Computed values

Task: estimate the r2SCAN meta-GGA result for a random alloy of ZnGe0.375Si0.625P2 (I-42d).
Answer: enthalpy of mixing 1.2 meV/atom, regular solution parameter Ω 0.020 eV per shared site, density 3.71 g/cc and deviation from Vegard's law, (V − V_Vegard)/V_Vegard 0.0 %

Q: What does r²SCAN+U give for the random-alloy phase of Sr2Co0.75Ca0.25WO6 (P-1, No. 2)?
A: The enthalpy of mixing is 5.6 meV/atom, the regular solution parameter Ω is 0.298 eV per shared site, the density is 6.59 g/cc and the deviation from Vegard's law, (V − V_Vegard)/V_Vegard is 0.0 %.

Task: estimate the r²SCAN+U result for a random alloy of MgV1.5Al0.5O4 (I41/a).
Answer: enthalpy of mixing 8.8 meV/atom, regular solution parameter Ω 0.164 eV per shared site and density 4.07 g/cc

Q: What does r2SCAN meta-GGA give for the random-alloy phase of (Mo0.75Ta0.25)2B (I4/mcm, No. 140) (remark: The cell didn't keep the structure that is given, since the atoms of one kind of site moved 0.20 Å together, so its values are those of a distorted form)?
A: The enthalpy of mixing is -23.9 meV/atom, the regular solution parameter Ω is -0.191 eV per shared site, the density is 10.86 g/cc and the deviation from Vegard's law, (V − V_Vegard)/V_Vegard is 0.1 %.